Ag3Ni (Pm-3m, cubic) | PBE | cell volume V 64.09 Å³ | number of formula units Z 1 | volume per atom 16.02 Å³
half-Heusler NiSnTh | r2SCAN | cell volume 282.5 Å³ | number of atoms in the cell 12
BaO6Sr2Te (P21/c, monoclinic) | r2SCAN | conventional cell volume (20 atoms) 318.0 Å³
GePtU (P-62m, hexagonal) | PET-OMat-S (machine-learned potential) | unit cell volume 178.9 Å³ | number of formula units Z 3
Al3CoIr2 (P-3m1, trigonal) | r2SCAN | conventional cell volume (Z = 1) 76.86 Å³
ordered AgI0.5Br0.5 (P4/nmm, tetragonal) | PBE+D3 | cell volume V (8 atoms) 211.8 Å³
L12 Ni3Fe (Pm-3m) | PBEsol | volume of the conventional unit cell (4 atoms) 42.43 Å³ | volume per atom 10.61 Å³
Ge2Ru (Cmce, orthorhombic) | PET-OMat-S (machine-learned potential) | cell volume 399.5 Å³ | number of atoms in the cell 24
InO2Tl (R-3m, rhombohedral) | PBEsol | unit cell volume (hexagonal axes, Z = 3) 183.5 Å³
Ba2TeSe (P4/mmm) | PBEsol | volume of the unit cell 132.7 Å³ | number of formula units Z 1
LaPt2Y (Amm2, orthorhombic) | MS-B86bl | volume of the unit cell (Z = 2) 188.2 Å³
W2Pt4CuNi (P4/nmm) | PBEsol | volume of the unit cell (Z = 2) 224.4 Å³
barium bromoiodide (BaIBr) (Pnma, orthorhombic) | r2SCAN+rVV10 | unit cell volume (12 atoms) 442.7 Å³
NaCeTi2O6 (Pmn21) | r2SCAN+U | unit cell volume 228.2 Å³ | number of atoms in the cell 20 | volume per atom 11.41 Å³
AsBiPd (P213, cubic) | PET-MAD-S 1.6 (machine-learned potential) | volume of the unit cell (12 atoms) 264.0 Å³
AuNi2Pd2 (P-3, trigonal) | r2SCAN | cell volume 415.2 Å³ | number of formula units Z 6